Simulation summary

SrCaCuZn in R3m by r²SCAN+rVV10 -> quadrupole coupling size (Ca) 0.435 MHz, highest NQR line (Ca) 0.093 MHz, field gradient Vzz (Cu) 3.59 ×10²¹ V/m², field gradient's asymmetry (Cu) 0.00, quadrupole coupling size (Cu) 19.1 MHz, highest NQR line (Cu) 9.54 MHz
La2NiAu3Ge4 in P-4m2 by r²SCAN -> quadrupole coupling size (Ni) 2.34 MHz, highest NQR line (Ni) 1.17 MHz
Mg2Pd4CuSb in R-3m by r²SCAN -> quadrupole coupling size (Cu) 3.90 MHz, highest NQR line (Cu) 1.95 MHz
Ba2Cu2Ga in R-3m by r²SCAN+rVV10 -> quadrupole coupling size (Cu) 35.6 MHz, highest NQR line (Cu) 17.8 MHz, field gradient Vzz (Ga) 6.48 ×10²¹ V/m², field gradient's asymmetry (Ga) 0.00, quadrupole coupling size (Ga) 26.8 MHz, highest NQR line (Ga) 13.4 MHz
HfCo6Ge6 in P6/mmm by r²SCAN -> quadrupole coupling size (Co) 14.0 MHz, highest NQR line (Co) 2.82 MHz
NaScSnBr6 in P-31c by r²SCAN+rVV10 -> quadrupole coupling size (Sc) 0.367 MHz, highest NQR line (Sc) 0.079 MHz, field gradient Vzz (Sn) 0.33 ×10²¹ V/m², field gradient's asymmetry (Sn) 0.00, field gradient Vzz (Br) 18.4 ×10²¹ V/m², field gradient's asymmetry (Br) 0.62
Mn(BF4)F in C2/c by r²SCAN+U -> quadrupole coupling size (B) 0.101 MHz, highest NQR line (B) 0.056 MHz
MoO2Br2 in Pmm2 by r²SCAN+rVV10 -> quadrupole coupling size (Br) 190 MHz, highest NQR line (Br) 97.4 MHz
TiVSe4 in C2/m by r²SCAN+rVV10 -> quadrupole coupling size (V) 3.84 MHz, highest NQR line (V) 0.810 MHz
Nb2MoCr in Imma by r²SCAN -> quadrupole coupling size (Cr) 1.30 MHz, highest NQR line (Cr) 0.651 MHz
YRhIn2 in Cmcm by r²SCAN -> quadrupole coupling size (In) 162 MHz, highest NQR line (In) 27.0 MHz
Pd3ZnIn2 in P4/mmm by r²SCAN -> quadrupole coupling size (In) 19.6 MHz, highest NQR line (In) 3.27 MHz
Zn2Ga3Al2 in Immm by r²SCAN -> quadrupole coupling size (Al) 1.42 MHz, highest NQR line (Al) 0.417 MHz
Na3Ga(SO4)3 in R-3 by r²SCAN -> quadrupole coupling size (S) 5.35 MHz, highest NQR line (S) 3.05 MHz
Y3Bi2As in I4/mmm by r²SCAN+rVV10 -> quadrupole coupling size (As) 36.7 MHz, highest NQR line (As) 18.4 MHz
SrPd2GaGe in P4/nmm by r²SCAN -> quadrupole coupling size (Ga) 11.8 MHz, highest NQR line (Ga) 5.88 MHz
ScHfN2 in P6_3/mmc by r²SCAN -> quadrupole coupling size (Hf) 138 MHz, highest NQR line (Hf) 29.6 MHz, field gradient Vzz (N) -0.42 ×10²¹ V/m², field gradient's asymmetry (N) 0.00, quadrupole coupling size (N) 0.210 MHz, highest NQR line (N) 0.157 MHz
Sc2Cu3Zn in P6_3/mmc by r²SCAN -> quadrupole coupling size (Cu) 10.4 MHz, highest NQR line (Cu) 5.20 MHz
VAlGe in P4/nmm by r²SCAN -> quadrupole coupling size (Al) 8.93 MHz, highest NQR line (Al) 2.68 MHz, field gradient Vzz (Ge) -7.00 ×10²¹ V/m², field gradient's asymmetry (Ge) 0.00, quadrupole coupling size (Ge) 33.2 MHz, highest NQR line (Ge) 5.53 MHz
NdScGe in I4/mmm by r²SCAN -> quadrupole coupling size (Ge) 3.72 MHz, highest NQR line (Ge) 0.620 MHz
Sc2Ir5Ge in Pbam by r²SCAN -> quadrupole coupling size (Ge) 35.1 MHz, highest NQR line (Ge) 5.76 MHz
Tl2CaMnBr6 in R-3 by r²SCAN+U+rVV10 -> quadrupole coupling size (Br) 90.5 MHz, highest NQR line (Br) 45.3 MHz
Li5NCl2 in R-3m by r²SCAN -> quadrupole coupling size (Cl) 0.851 MHz, highest NQR line (Cl) 0.425 MHz
Pb2BiVO6 in Pnma by r²SCAN -> quadrupole coupling size (V) 4.20 MHz, highest NQR line (V) 0.882 MHz
Ba2Ca(PO4)2 in C2/m by r²SCAN -> quadrupole coupling size (Ca) 12.0 MHz, highest NQR line (Ca) 2.56 MHz, field gradient Vzz (P) 1.04 ×10²¹ V/m², field gradient's asymmetry (P) 0.96
Lu2FeAl4Ge2 in I4/mmm by r²SCAN -> quadrupole coupling size (Ge) 11.3 MHz, highest NQR line (Ge) 1.89 MHz
LaGdNi4In2 in Pmm2 by r²SCAN -> quadrupole coupling size (Gd) 170 MHz, highest NQR line (Gd) 85.5 MHz
LiCa2FeN2 in P42/mnm by r²SCAN -> quadrupole coupling size (N) 0.782 MHz, highest NQR line (N) 0.696 MHz
KVS3 in P2_1/m by r²SCAN+rVV10 -> quadrupole coupling size (V) 1.73 MHz, highest NQR line (V) 0.332 MHz
Sc4IrZn2Ga in R-3m by r²SCAN -> quadrupole coupling size (Ga) 8.04 MHz, highest NQR line (Ga) 4.02 MHz
Cu2CoO3 in Pmmn by r²SCAN+U -> quadrupole coupling size (Co) 83.4 MHz, highest NQR line (Co) 17.8 MHz
Ba3GdInS6 in R-3c by r²SCAN+rVV10 -> quadrupole coupling size (Gd) 426 MHz, highest NQR line (Gd) 213 MHz, field gradient Vzz (In) -1.73 ×10²¹ V/m², field gradient's asymmetry (In) 0.00, quadrupole coupling size (In) 32.4 MHz, highest NQR line (In) 5.39 MHz